Sr5Ca4Mg2 in Pbam | DFT (r2SCAN) | field gradient Vzz (Mg): 0.78 ×10²¹ V/m² | field gradient's asymmetry (Mg): 0.26 | quadrupole coupling size (Mg): 3.75 MHz | highest NQR line (Mg): 1.11 MHz
GeNTe in C2/m | r2SCAN+rVV10 | quadrupole coupling size (N): 5.59 MHz | highest NQR line (N): 4.22 MHz | field gradient Vzz (Te): -0.72 ×10²¹ V/m² | field gradient's asymmetry (Te): 0.22
AcOH in R-3m | RS-DDH | calculated band gap: 5.0 eV
Ti6NbZn in P4/mmm | DFT (r2SCAN) | absorption of a small sphere in water (400 to 700 nm): 15 μm²/μm³ | absorption of a small sphere in water (700 to 1350 nm): 4.7 μm²/μm³
CaAl2S4 in Fddd, evaluated at temperature T = 600 K | DFT (r2SCAN) | lattice thermal conductivity (a): 2.0 W/(m K) | lattice thermal conductivity (b): 1.4 W/(m K) | lattice thermal conductivity (c): 0.89 W/(m K)
Sc5Ge2 in P-1 | DFT (r2SCAN) | density: 4.11 g/cm³ | energy above competing phases: 48 meV/atom | cohesive energy: 4.64 eV/atom | states at Fermi level: 0.65 per eV per atom
Ba2SrS3 in P-3m1, hole carriers | r2SCAN + SOC | highest power factor over relaxation time (with a coefficient of at least 100 microvolt per K, 300 K): 18 ×10¹⁰ W/(m K² s)
MgGe3Te4 in Cm, temperature: 300 | r2SCAN+rVV10 | lattice thermal conductivity along c at 300 K by the Boltzmann equation in r2SCAN: 1.82 W/(m K)
Ba2MgPd4Sb3 in P-4m2, neutral Pd on the Sb site (4-fold site), calculated in a cell of 30 atoms | DFT (r2SCAN) | mean outward shift of the defect site's first shell of neighbours: 0.059 Å | largest shift of a host atom: 0.161 Å
Tl2PbPo2 in R-3m | r2SCAN+rVV10 | hole mass (in the ab plane): 0.11 m_e | hole mass (along c): 0.83 m_e
Al2SiS in I-42d, hole carriers | r2SCAN + SOC | Seebeck coefficient at 900 K (doping 1e+18 per cm³): 808 μV/K | Seebeck coefficient at 900 K (doping 1e+19 per cm³): 615 μV/K | Seebeck coefficient at 900 K (doping 1e+20 per cm³): 418 μV/K | Seebeck coefficient at 900 K (doping 1e+21 per cm³): 229 μV/K
MnSiF6 in P21/c | hybrid DFT (HSE06) | sizes of the largest moments within atomic spheres (Mn): 4.31 μB
In2Ga2O3(AsO4)2 in P321 | r2SCAN+rVV10 | energy of formation: -1.6 eV/atom
α′-Ag3In in Pm-3m, uniaxial strain ∥ [111]: +1% | DFT (r2SCAN) (remark: doubtful: the k-mesh, or the interpolation on it, may be too coarse; without LO-TO splitting) | top optical phonon: 147 cm-1
La3Pd2Zn2Si4 in Immm | DFT (r2SCAN) | shear modulus: 45.2 GPa | Young's modulus: 117 GPa | Poisson ratio: 0.30 | density: 6.39 g/cm³ | hydrostatic bulk modulus: 94.7 GPa | universal anisotropy index: 0.07
Sc16O15(0001) surface in R-3m, 3 O termination above 4 Sc and, on the other side, 4 Sc termination above 4 O and 4 Sc | DFT (r2SCAN) | mean surface energy: 1.35 J/m² | mean tensile surface stress averaged over directions: -0.8 N/m